DFT results

Crystal	Space group	Case	Functional	Remark	Result
La$_4$Pt$_2$In	Pbam	-	DFT (r2SCAN)	-	field gradient Vzz (In) -9.61 ×10²¹ V/m²; quadrupole coupling size (In) 179 MHz; highest NQR line (In) 29.6 MHz
Y$_2$Fe$_2$RhIr$_2$B$_4$	Fmmm	-	DFT (r2SCAN)	-	resistivity times mean free path along worst axis 34.0 ×10⁻¹⁶ Ω m²
Ti$_3$WN$_4$	Pm$\bar{3}$m	-	DFT (r2SCAN)	-	energy of formation -1.4 eV/atom
ZrMnAu$_2$	Fm$\bar{3}$m	-	PET-OMat, harmonic, on a structure that the potential relaxed and DFT didn't	-	lowest optical phonon at Γ (negative if imaginary) by a learned potential 56 cm⁻¹; highest phonon at Γ without the LO shift by a learned potential 157 cm⁻¹; lowest phonon among the waves that double the cell (negative if imaginary) by a learned potential -44 cm⁻¹; most imaginary phonon (negative, or 0 if there is none) by a learned potential -44 cm⁻¹; top of the phonon spectrum by a learned potential 174 cm⁻¹
Ca$_3$AuSn$_3$Ge$_2$	P$\bar{6}$2m	-	PET-OMAD-S (machine-learned potential)	-	lowest optical phonon at the zone centre (negative if imaginary) 56.98 cm⁻¹
CaSnP$_4$O$_{12}$	C2/c	-	DFT (r2SCAN)	has imaginary modes; without LO-TO splitting	top optical phonon 1291 cm-1
LaSbS$_3$	Pnma	-	DFT (r2SCAN)	-	mean Bader charge (La) 1.95 e; mean Bader charge (Sb) 1.25 e; mean Bader charge (S) -1.07 e
Gd2ZrO5	Cmcm	-	DFT (r2SCAN)	-	thermal expansion at 300 K (a) 5.6 ppm/K; thermal expansion at 300 K (b) 2.1 ppm/K; thermal expansion at 300 K (c) 5.1 ppm/K
La2Ir3AgGa4	P-4m2	-	DFT (r2SCAN)	-	plasma frequency 3.79 eV; rms Fermi velocity 3.59 ×10⁵ m/s; resistivity times mean free path 13.3 ×10⁻¹⁶ Ω m²; lowest plasma frequency 2.17 eV; highest plasma frequency 4.39 eV; resistivity times mean free path along best axis 10.0 ×10⁻¹⁶ Ω m²
Zr$_3$C$_2$Bi	P6$_3$/mmc	-	DFT (r2SCAN)	-	shear modulus 83 GPa; Young's modulus 210 GPa
BiSb2Te4	R-3m	(10-11) surface, ending in Sb over Te	r2SCAN+rVV10	-	outer atoms move out from slab middle (Sb) -0.35 Å
Mg2STe	Fdd2	-	hybrid DFT (HSE06)	-	volume 28 Å³/atom
CuCoVO4	R3	-	r2SCAN+U+rVV10	the magnetic order is undecided	net moment 0.0 μB/atom
Pd$_3$Au$_2$Sn$_2$	C2/m	-	DFT (r2SCAN)	-	reflectance (450 nm) 55 %; reflectance (550 nm) 54 %; reflectance (633 nm) 60 %; reflectance (650 nm) 62 %
Al$_4$GeO$_4$	Cmc2$_1$	-	r2SCANh	-	calculated smallest direct gap 3.605 eV; median energy of the optical transitions 7.089 eV
BiScIn$_2$O$_6$	R3	-	DFT (r2SCAN)	-	strongest Raman line 374 cm-1; strongest Raman line percent of area 21; strongest Raman line efficiency 100 ×10⁻⁹ per cm per sr; total Raman efficiency 490 ×10⁻⁹ per cm per sr; mean electronic permittivity 5.07
Tb$_3$GaO$_6$	Cmc2$_1$	-	r2SCANh	-	static permittivity 13
Zn4MnTe5	Cm	-	r2SCAN+rVV10	-	shear modulus 21.5 GPa; Young's modulus 56.4 GPa; Poisson ratio 0.31; density 5.53 g/cm³; hydrostatic bulk modulus 50.0 GPa; universal anisotropy index 0.66
Al2SbAs	P-4m2	neutral Sb vacancy, Sb-rich	r2SCAN+rVV10	-	unrelaxed formation energy 4.24 eV; change of net moment 1 μB
C$_{12}$H$_{24}$Cl$_2$CuMn$_2$N$_4$O$_8$	P$\bar{1}$	-	r2SCAN+rVV10	-	bulk over shear modulus 2.02; longitudinal sound speed 4.03 km/s; transverse sound speed 2.20 km/s; mean sound speed 2.45 km/s; Debye temperature 345 K; minimum lattice thermal conductivity 1.0 W/(m K)
Na$_4$BaAs$_2$	R$\bar{3}$m	-	evGW@r2SCAN	-	calculated band gap 1.6 eV
In2Ga3AlAs6	P2	Sn substituting for Ga (site 1 of 2), 1 in 6	DFT (PBEsol)	doubtful	substitution energy 1.0 eV
monazite-type LaAsO$_4$	P2$_1$/c	-	DFT (r2SCAN)	-	binding energy of a hydrogen-like donor 69.34 meV; orbital radius of a hydrogen-like donor 8.1 Å; static permittivity that screens a point charge 13.2
amorphous Zn$_{0.61}$Ga$_{0.23}$Ge$_{0.08}$Si$_{0.08}$O$_{1.275}$	-	-	DFT (r2SCAN)	a learned potential made the glass	static dielectric constant 11.437
CaAg$_2$SiS$_4$	I222	-	DFT (r2SCAN)	-	largest Pockels coefficient 2.36 pm/V; largest n3r 33.2 pm/V; largest n3r over the permittivity along the field 1.98 pm/V
hafnon (HfSiO$_4$)	-	-	G₀W₀@r2SCAN (with r2SCAN's spin-orbit coupling added)	-	calculated excess of the least direct gap over the band gap by G0W0 with spin-orbit coupling 0.38 eV
Na2NiPtO4	P2/m	-	r2SCAN+U	-	nearest neighbours (Pt–O) 2.04 Å; nearest neighbours (Ni–O) 2.09 Å; nearest neighbours (Na–O) 2.33 Å
Sc$_4$SiTe$_2$Se	P2/m	-	DFT (r2SCAN)	-	shear modulus 48.2 GPa; Young's modulus 119 GPa; Poisson ratio 0.23; density 4.90 g/cm³; hydrostatic bulk modulus 74.0 GPa; universal anisotropy index 0.49
Ca$_3$MgAl$_6$O$_{12}$	R3m	-	r2SCAN, at 300 K with vibrations	-	volume at 300 K with vibrations by r2SCAN 15.90 Å³ per atom
Cu$_2$InGaS$_4$	I$\bar{4}$	-	hybrid DFT (HSE06)	-	calculated smallest direct gap 1.708 eV
(1 0 0) LaCu$_2$P$_2$ surface	I4/mmm	7.7-Å-thick slab	DFT (r2SCAN)	-	work function 4.1 eV
Tl$_3$BiNp$_2$O$_9$	P$\bar{3}$m1	-	DFT (r2SCAN)	-	energy above hull 34 meV/atom; cohesive energy 4.95 eV/atom; density 9.79 g/cm³; formation energy with spin-orbit coupling -2.053 eV/atom